Calculations on Au2SiS3 (Cmc21) with SCAN+rVV10 yield a volume of 22 Å³/atom.